Within DFT (r2SCAN), Mg6Hf2ZrIn3 (C2/m) is found to have a mean distance from Hf to its 12 nearest neighbours of 3.103 Å and a mean distance from Zr to its 12 nearest neighbours of 3.108 Å.